Ga$_4$InAlCu$_2$La$_2$ [Pmm2, No. 25] was studied in HSE06, where its lowest optical phonon at the zone centre (negative if imaginary) equals 65.27 cm⁻¹.
Within r2SCAN, Zr$_2$Pr$_2$O$_7$ [Fd$\bar{3}$m, No. 227] is found to have an electronic permittivity of 4.45, an ionic permittivity of 27.9, a refractive index of 2.11, a birefringence of 0.000, a reflectance below the gap of 0.127 and an electronic polarisability of 19.9 Å³ per formula unit.